Calculated properties

r2SCAN run on La2PtAl in Amm2 finished: magnetic moment per formula unit = 0.53 μB
r2SCAN run on monoclinic La-Ag-Al compound La3Ag3Al2 in No. 11 (remark: the magnetic order is undecided) finished: magnetic moment per formula unit = 0.4 μB
BEEF-vdW run on orthorhombic manganese indium carbide Mn2InC2 in No. 65 (remark: not the ground state) finished: magnetic moment per formula unit = 6.46 μB
r2SCAN run on tetragonal silver chromium silicide Ag2CrSi in No. 139 finished: magnetic moment per formula unit = 0.00 μB